Computed values

Formula; Symmetry; System; Functional; Remark; Result
tetragonal RuTa; -; +0.5% equibiaxial strain in (100); PBEsol+DMFT; -; Sommerfeld coefficient 5.024 mJ/(mol K²)
amorphous 63.6Ta2O5-23.4Al2O3-13.1ZrO2 (mol%); -; -; r2SCAN+rVV10; a learned potential made the glass; "vibrational entropy at 300 K 2.27 k_B per atom; E_ZPE 75.7 meV atom⁻¹"
palladium monogermanide (PdGe); No. 198; -; PBEsol+DMFT; -; Sommerfeld coefficient 0.960 mJ/(mol K²)
O9Te4; No. 148; -; r2SCAN+rVV10; -; "S_vib at 50 K 23 J/(mol K); S_vib at 100 K 73 J/(mol K); S_vib at 200 K 177 J/(mol K); S_vib at 298 K 265 J/(mol K); S_vib at 600 K 459 J/(mol K); S_vib at 1000 K 616 J/(mol K)"